| Compound | Symmetry | Functional | Result |
|---|---|---|---|
| Al2Am6SiS14 | P3 | r²SCAN | DOS-weighted average of E − E_VBM over occupied S 3p states -2.68 eV |
| Zn2InGaCl6 | C2/c | r²SCAN+rVV10 | DOS-weighted average of E − E_VBM over occupied Ga 4s states -2.67 eV; 4p orbital population per Ga atom (occupied states) 0.7; 3p orbital population per Cl atom (occupied states) 5.6; DOS-weighted average of E − E_VBM over occupied Cl 3p states -2.27 eV |
| CeI2Br2 | C2/c | r²SCAN+rVV10 | DOS-weighted average of E − E_VBM over occupied Br 4p states -1.26 eV |
| Ge3Se2I2 | C2/m | r²SCAN+rVV10 | DOS-weighted average of E − E_VBM over occupied I 5p states -2.90 eV |
| chalcopyrite AgGaSe2 | I-42d | r²SCAN+rVV10 | DOS-weighted average of E − E_VBM over occupied Se 4p states -3.01 eV |
| Bi2ZnS4 | Fd-3m | r²SCAN+rVV10 | DOS-weighted average of E − E_VBM over occupied S 3p states -2.32 eV |
| Ba3Ge4As6 | P2_1/m | r²SCAN+rVV10 | DOS-weighted average of E − E_VBM over occupied As 4s states -10.35 eV; 4p orbital population per As atom (occupied states) 4.0; DOS-weighted average of E − E_VBM over occupied As 4p states -2.36 eV |
| LiTlZnCl4 | P2_1/m | r²SCAN+rVV10 | DOS-weighted average of E − E_VBM over occupied Cl 3p states -1.50 eV |
| SrGdCuTe2S | Cmcm | r²SCAN+rVV10 | DOS-weighted average of E − E_VBM over occupied Te 5s states -10.88 eV; 5p orbital population per Te atom (occupied states) 4.8; DOS-weighted average of E − E_VBM over occupied Te 5p states -2.40 eV; 3p orbital population per S atom (occupied states) 5.0; DOS-weighted average of E − E_VBM over occupied S 3p states -3.64 eV |
| LuAg3Cl6 | R-3 | r²SCAN+rVV10 | DOS-weighted average of E − E_VBM over occupied Cl 3p states -2.79 eV |
| Ba3As2S7 | C2/c | r²SCAN+rVV10 | DOS-weighted average of E − E_VBM over occupied S 3p states -1.95 eV |
| Sr3InAs3 | Pnma | r²SCAN+rVV10 | DOS-weighted average of E − E_VBM over occupied As 4p states -1.61 eV |